crystal; symmetry; method; remark; result
CoNi2Cu2Al5; #99; optPBE-vdW; -; magnetic moment 0.47 μB/formula unit
LiTi20TaC12O11; #157; PBEsol; -; magnetic moment per formula unit 0.00 μB
Li3CrH2O2; #139; PBE0; -; total spin moment per formula unit 0.00 μB
RhCu; P-6m2; LDA; -; total magnetic moment 0.11 μB/formula unit
triclinic CuWO4; -; optB86b-vdW; in its own antiferromagnetic order; total magnetic moment 0.00 μB per formula unit
NaPtVO5; #15; r2SCAN; -; total magnetization per formula unit 0.13 μ_B
Magnéli phase V5O9; P-1; r2SCAN+U; -; magnetic moment 7.0 μB per formula unit
Ti3V4Mo2; #12; r2SCAN; -; magnetic moment per formula unit 0.00 μB
SnFe2I6; C2/m; HSE06; another spin order may be lower; net moment 8.00 μB/formula unit
NaCo4O8; #87; r2SCAN; the magnetic order is undecided; total spin moment 0.00 μB/formula unit
Nb2PdIn; #225; r2SCAN; -; total magnetic moment 0.00 μB/formula unit
CrRh2Sn; Fm-3m; optB86b-vdW; -; magnetic moment 3.86 μB per formula unit
rock-salt NdO; -; r2SCAN+rVV10; 4f moments left out; net magnetic moment 0.00 μB/formula unit
CsMn2P2; I4/mmm; PBEsol; other calculations of this phase find no net moment; total magnetization per formula unit 3.56 μ_B
RbPd2Tl9; #191; r2SCAN; -; total spin moment 0.00 μB/formula unit
Ca3UN4; #139; HSE06; -; total spin moment per formula unit 0.00 μB
Au2Sc3F15; #2; r2SCAN+rVV10; -; net moment per formula unit 0.00 μB
ScMg2H6; #139; PBE; -; total spin moment 0.00 μB per formula unit
U2Ni3Al; P63/mmc; OFR2; another spin order may be lower; magnetic moment 2.65 μB/formula unit
CP2O3NF3; P1; r2SCAN+D4; -; total magnetization per formula unit 0.00 μ_B
ZnGaCr4S8; #216; r2SCAN; -; magnetic moment 12.29 μB/formula unit
Be3N2; #164; r2SCAN; -; magnetic moment 0.00 μB per formula unit
Li2PdAg; #225; r2SCAN; -; total spin moment per formula unit 0.00 μB
HfSe; #187; r2SCAN; -; net moment 0.00 μB/formula unit
Pa2SbP; #166; r2SCAN; -; total spin moment per formula unit 0.00 μB
FePtCo2Mn8; #6; HSE06; "doubtful: the cell isn't fully relaxed; another spin order may be lower"; magnetic moment 40.61 μB per formula unit
NbVCN; #187; WC; another spin order may be lower; total spin moment per formula unit 0.50 μB
ZnGa2GeAs4; #121; r2SCAN; -; total spin moment per formula unit 0.00 μB
Mg2Ga2AlVS6Se2; #8; HSE06; another spin order may be lower; net magnetic moment 2.00 μB/formula unit
FeCoPtNi; #99; r2SCAN; another spin order may be lower; total magnetic moment 5.96 μB per formula unit
WCo7; #25; LDA; another spin order may be lower; net moment per formula unit 8.11 μB
Na2ZnSnGe4; Cc; r2SCAN; -; magnetic moment 0.00 μB/formula unit